Simulation summary

Crystal; Symmetry; Case; Theory; Remark; Result
LaO12Y7; C2/c; La antisite on the Y site, site 8f at 0.22 0.25 0.72, in the growth that favours it most; r2SCAN with HSE06 band edges; -; "ΔEf(q = 0) with the Fermi energy at the VBM 0.18 eV; ΔEf(q = -1) with the Fermi energy at the VBM 5.28 eV; ΔEf(q = -2) with the Fermi energy at the VBM 11.02 eV"
ILaO9V2; Pbcm; N substitutional on O, site 4d at 0.46 0.78 0.25, in equilibrium with the phases into which the crystal would decompose; r2SCAN with HSE06 band edges; further charges may be stable; "ΔEf(q = +3) with the Fermi energy at the VBM 1.51 eV; ΔEf(q = +2) with the Fermi energy at the VBM 2.55 eV; ΔEf(q = +1) with the Fermi energy at the VBM 3.84 eV; ΔEf(q = 0) with the Fermi energy at the VBM 5.70 eV; ΔEf(q = -1) with the Fermi energy at the VBM 7.35 eV"